Simulation summary

r2SCAN+rVV10 predicts that Rb2YScTe4 [P2/m] has an E_above_hull of 8 meV atom⁻¹, an energy of cohesion of 4.09 eV/atom, a crystallographic density D_x of 4.80 g cm⁻³ and a ΔH_f (incl. SOC) of -1.552 eV/atom.
HSE06 predicts that a Mg substitutional on Zn (Mg(Zn)) (6-fold site) in ScZn2 [P6_3/mmc] (substitution level 1/24) has a substitution energy E_sub of 0.64 eV.
r2SCAN predicts that low-temperature monoclinic BaBiO3 [P2_1/c] has a clamped-ion dielectric permittivity ε(∞) of 8.38, a lattice contribution to the permittivity ε_latt of 26.0, a refraction index of 2.89, a birefringence of 0.105, a below-gap reflectance of 0.237 and an electronic dipole polarizability of 14.1 Å³ per formula unit. Measurements on BaBiO3 (C2/m) find an electronic permittivity of 5.7.
r2SCAN gives Sc2AlN3 [Pmmm] a conduction-band effective mass of 0.28 m_0.
HSE06 gives Li4MnTiW2O12 [P1] a max abs(m) in Mn atomic spheres of 2.57 Bohr magnetons.
r2SCAN predicts that LaIr2Al9 [I41/amd] has a main component V_zz of the EFG tensor at La of -3.64 ×10²¹ V/m², an EFG asymmetry parameter η at the La site of 0.00, a magnitude of the La quadrupole coupling constant of 18.2 MHz and a frequency of the uppermost La NQR line of 3.89 MHz.
r2SCAN gives Yb3Rh2H12 [P-3m1] a volume per atom of 9.7 Å3/atom.
r2SCAN gives Sr3In2Ge4 [C2/m] an avg. Bader charge (Sr) of 1.36 e, an avg. Bader charge (In) of 0.10 e and an avg. Bader charge (Ge) of -1.07 e.
r2SCAN+rVV10 predicts that SbOF3 [Immm] has a hole effective mass along a of 1.9 m_0.
r2SCAN predicts that Sc4SnS2 [Cmcm] has an average interband ε₂ between 800 and 2500 nm of 27.
r2SCAN and r2SCAN+rVV10 predicts that ordered Cd0.5Zn0.5Se [Cm] has a largest linear electro-optic coefficient of 3.72 pm/V, a largest EO figure of merit n³r of 62.2 pm/V and a highest n³r normalized by the relative permittivity in the field direction of 6.40 pm/V.
r2SCAN+rVV10 shifted to the HSE06 gap predicts that Cs4RbCuSb2 [R-3m] has a theoretical E_onset − E_g of 0.54 eV, an energy at which direct absorption first reaches 10 per micrometre of 2.07 eV, an absorption coefficient at 589 nm from direct transitions of 13 per μm and a limiting efficiency of a 0.5-micrometre-thick solar cell based on the direct absorption spectrum of 17.3 %.
r2SCAN gives Cs2U4Nb4O23 [Cm] an avg. Bader charge (Cs) of 0.93 e, an avg. Bader charge (U) of 3.05 e, an avg. Bader charge (Nb) of 2.86 e and an avg. Bader charge (O) of -1.11 e.
r2SCAN predicts that Sr2CaWO6 [P21/c] has a conduction-band effective mass of 1.10 m_0.
r2SCAN gives La4PN2 [Cmcm] a resistivity × MFP, worst axis of 57.5 ×10⁻¹⁶ Ω m² and a spin polarisation of the current of -30 %.
HSE06 predicts that Na2Pt3Se4 [Fmmm] has a ΔE_f of -0.70 eV/atom.
r2SCAN+rVV10 predicts that RbTlZn2Br6 [C2/c] has a ΔE_f of -1.17 eV/atom.
HSE06 gives Ca2AlNbO6 [C2/m] a theoretical E_g of 4.80 eV.
r2SCAN gives Au2RhIn [P4/mmm] a bulk modulus B_0 of 161 GPa.
r2SCAN+rVV10 predicts that Cs3Ac2NpSe6 [C2/m] has a conduction-band effective mass of 0.54 m_0.
r2SCAN predicts that BaSr2Zn2 [C2/m] has a ΔE_f of -0.10 eV/atom.
r2SCAN predicts that Cu3VSeS3 [R3m] has a Cu 3d orbital occupancy per atom of 9.6, a centre of gravity of the occupied Cu 3d states with respect to the top of the valence band of -2.54 eV, a V 3d orbital occupancy per atom of 3.9, a centre of gravity of the occupied V 3d states with respect to the top of the valence band of -2.96 eV, a Se 4p orbital occupancy per atom of 4.6 and a centre of gravity of the occupied Se 4p states with respect to the top of the valence band of -3.31 eV.
r2SCAN+rVV10 predicts that LaCoIn2Te [P4/mmm] has an unscreened Drude plasma frequency ħω_p of 2.50 eV, an unscreened plasma energy (minimum over polarisation directions) of 2.24 eV, a lowest plasmon energy of 11.89 eV, a total solar absorptance of an opaque surface of 57 %, a VLT (10 nm film) of 27 % and a spectral extent of optical hyperbolicity of 0.00 eV.
a dielectric-dependent hybrid + SOC gives β-(Al0.375Ga0.625)2O3/β-Al0.75In0.25GaO3, pseudomorphic on β-Al0.75In0.25GaO3(001) (remark: this method failed a lab check: barrier for holes) a barrier height for holes going from the first layer to the second layer of -0.010 eV.